{"compound": "Fr₂PdF₆", "space_group": "Fm-3m, No. 225", "method": "DFT-PBEsol", "formation energy [eV per atom]": -2.1}
{"compound": "monolayer MoS2 on Tl(10-10)", "method": "r2SCAN+rVV10", "unrelaxed W_sep [J/m²]": 0.457, "monolayer–substrate separation [angstrom]": 2.91, "contact work function [eV]": 3.66, "shift of the vacuum level caused by the 2D overlayer [eV]": 0.832}